Calculated properties

Formula & Symmetry & System & Theory & Remark & Result \\
\hline
NiSi2 on SiGe(110) & - & - & r2SCAN with HSE06 band edges & - & electron barrier 0.629 eV; hole barrier 0.406 eV \\
orthorhombic Ir₃Zn & No. 44 & - & DFT (r2SCAN) & - & interband ε2 (3 eV) 24; interband ε2 (5 eV) 7.6 \\
tetragonal Sr₂ScCrAsO₃ & No. 129 & - & DFT (r2SCAN) & - & highest mode slope 4.5 cm-1/GPa; highest mode Gruneisen parameter 0.60; least Gruneisen parameter of modes from 50 cm-1 0.27; bulk modulus 87 GPa \\
rhombohedral Sc₄PdPt₂ & No. 166 & - & DFT (r2SCAN) & - & reflectance (450 nm) 31 %; reflectance (550 nm) 41 %; reflectance (633 nm) 50 %; reflectance (650 nm) 53 % \\
double perovskite Sr₂YSbO₆(001) & - & terminated by 2 O over YSb, from the bulk band edges & hybrid DFT (HSE06) & - & surface electron affinity 0.75 eV \\
tetragonal CsNaTe & No. 129 & Cs self-interstitial, at the allowed chemical potentials that minimize its formation energy & r2SCAN+rVV10 with HSE06 band edges & - & formation energy with Fermi level in mid gap 0.34 eV \\
monoclinic Hf₄CoSe₈ & No. 12 & - & DFT-PBEsol & - & energy of formation -1.17 eV/atom \\
monoclinic SrGeAs₂ & No. 15 & - & r2SCAN+rVV10 & - & mean Bader charge (Sr) 1.46 e; mean Bader charge (Ge) 0.48 e; mean Bader charge (As) -0.97 e \\
monoclinic Ac₄IrCSeI & No. 12 & - & DFT (r2SCAN) & - & energy of formation -1.17 eV/atom \\
tetragonal ZnGa₂SnN₄ & No. 82 & - & mBJ & - & hole mass (harmonic mean over directions) 0.442 m_e \\
monoclinic Ce₄Sn₃Si & No. 6 & - & DFT (r2SCAN) & One compound that might be among its lowest competing phases, Ce5Sn4 (structure by analogy, space group P4_12_12, with 36 atoms in its primitive cell), went uncalculated, so the energy above the hull may be too low & energy above hull 37 meV/atom \\
tetragonal Gd₂Sc₂Ga₂O & No. 139 & - & DFT (r2SCAN) & - & volume 20.6 Å³/atom \\